[HSE06] amorphous Si40N40O20 (at.%), H_i, mean over sites (remark: this method missed its lab check in oxides; a learned potential made the glass; only 1 of 12 sites gave a value): vertical transition level (+1 → 0) relative to the valence band maximum = 4.59 eV, energy separation from the vertical +1 → 0 level up to the conduction band edge = 0.12 eV
[HSE06] amorphous AlN, Te on Al's site, mean over sites (remark: this method missed its lab check in oxides; a learned potential made the glass; often inside a band): vertical transition level (+2 → +3) relative to the valence band maximum = -0.91 eV, energy separation from the vertical +2 → +3 level up to the conduction band edge = 4.43 eV, vertical transition level (+1 → 0) relative to the valence band maximum = 3.59 eV, energy separation from the vertical +1 → 0 level up to the conduction band edge = -0.07 eV
[HSE06] amorphous Al2O3, As on O's site, mean over sites (remark: this method missed its lab check; a learned potential made the glass; often inside a band): vertical transition level (+1 → 0) relative to the valence band maximum = 5.41 eV, energy separation from the vertical +1 → 0 level up to the conduction band edge = 0.06 eV
[HSE06] amorphous Zr33.33O66.67 (at.%), Vac_O, mean over sites (remark: this method missed its lab check; a learned potential made the glass; only 5 of 12 sites gave a value): vertical transition level (-2 → -1) relative to the valence band maximum = 4.17 eV, energy separation from the vertical -2 → -1 level up to the conduction band edge = 1.09 eV
[HSE06] amorphous Al25Hf12.5O62.5 (at.%), Mo_Al, mean over sites (remark: this method missed its lab check; a learned potential made the glass): vertical transition level (+1 → +2) relative to the valence band maximum = 1.03 eV, energy separation from the vertical +1 → +2 level up to the conduction band edge = 4.70 eV, vertical transition level (+1 → 0) relative to the valence band maximum = 4.81 eV, energy separation from the vertical +1 → 0 level up to the conduction band edge = 0.92 eV, vertical transition level (0 → +1) relative to the valence band maximum = 1.91 eV, energy separation from the vertical 0 → +1 level up to the conduction band edge = 3.82 eV
[HSE06] amorphous Ca10Mg10Si20O60 (at.%), Ti_Mg, mean over sites (remark: this method missed its lab check; a learned potential made the glass; HSE06 spreads holes too much in silica): vertical transition level (-1 → 0) relative to the valence band maximum = 2.89 eV, energy separation from the vertical -1 → 0 level up to the conduction band edge = 2.84 eV